First-principles data

Within DFT-HSE06, the Y-H pair (Y_Ca–H_i) in alpha-calcium difluoride (remark: the host may rearrange around Y_Ca–H_i(-1); the host may rearrange around Y_Ca–H_i(-2)) is found to have a (2−/−) charge transition level above the VBM of 9.40 eV and a (2−/−) charge transition level below the CBM of 0.05 eV.
S-site P (P_S) in FeSSb (P21/c) (in the growth limit that most favours this defect) was studied in r2SCAN with HSE06 band edges, where its defect formation energy of the 0 charge state for EF at the valence band edge equals 0.27 eV and its defect formation energy of the -1 charge state for EF at the valence band edge equals 0.85 eV.